We ran r²SCAN on NASICON-type magnesium titanium phosphate and found that its c_v at 298 K is 0.710 J/g·K.

When ordered Sc₀.₁₂₅Al₀.₈₇₅N (space group Cm) is calculated with r²SCAN, the c_v at 298 K is 0.714 J/g·K.

When zinc pyrosulfate (ZnS₂O₇) (space group P1̄) is calculated with r²SCAN, the c_v at 298 K is 0.659 J/g·K.

When CaB4O7 (space group Pmn21) is calculated with r²SCAN, the c_v at 298 K is 0.769 J/g·K.